Simulation summary

NbWMo4 in Cmmm by r²SCAN → θ_D from elastic constants 427.1 K
Sc3In5 in Cmmm by HSE → θ_D from elastic constants 282.0 K
Pt5In3 in Pbam by PET-OMat-S (machine-learned potential) → θ_D from elastic constants 224.4 K
SrPtP2 in P2/m by HISS → θ_D from elastic constants 310.5 K
InAl4P5 in Imm2 by PET-OMat-S (machine-learned potential) → θ_D from elastic constants 460.7 K
BaAg2Ga in R-3m by HSE → θ_D from elastic constants 178.8 K
CdInGaSiO6 in R3 by MACE-MPA-0 (machine-learned potential) → θ_D from elastic constants 492.1 K
MgZnS2 in P3m1, 3 + 3 superlattice by GGA-PBEsol → θ_D from elastic constants 335.1 K